DFT results

Crystal	Space group	System	Functional	Result
MgPtGa	F-43m	wavelength: 633, thickness: 10	DFT-PBEsol	spectrally averaged (700–1350 nm) volume-normalised absorption of a small nanosphere in water 2.7 μm² per μm³; average interband ε<sub>2</sub> from 800 to 2500 nm 27.3
AuSnSb	P6<sub>3</sub>/mmc	-	DFT-r2SCAN	spectrally averaged (700–1350 nm) volume-normalised absorption of a small nanosphere in water 1.8 μm² per μm³; spectrally averaged (400–700 nm) volume-normalised absorption of a small nanosphere in water 7.5 μm² per μm³
Ir<sub>2</sub>B	P6<sub>3</sub>/mmc	-	DFT-r2SCAN	spectrally averaged (700–1350 nm) volume-normalised absorption of a small nanosphere in water 4.8 μm² per μm³; spectrally averaged (400–700 nm) volume-normalised absorption of a small nanosphere in water 14.5 μm² per μm³
tetragonal diplatinum silicide	-	-	DFT-r2SCAN	spectrally averaged (700–1350 nm) volume-normalised absorption of a small nanosphere in water 4.4 μm² per μm³; spectrally averaged (400–700 nm) volume-normalised absorption of a small nanosphere in water 19.8 μm² per μm³
Mo<sub>2</sub>IrB<sub>2</sub>	P4/mbm	wavelength: 633, thickness: 10	DFT-PBEsol	spectrally averaged (700–1350 nm) volume-normalised absorption of a small nanosphere in water 3.5 μm² per μm³; average interband ε<sub>2</sub> from 800 to 2500 nm 46.0
Au<sub>2</sub>Sb<sub>4</sub>Te<sub>3</sub>	P-3m1	-	DFT-r2SCAN	spectrally averaged (700–1350 nm) volume-normalised absorption of a small nanosphere in water 1.3 μm² per μm³; spectrally averaged (400–700 nm) volume-normalised absorption of a small nanosphere in water 5.6 μm² per μm³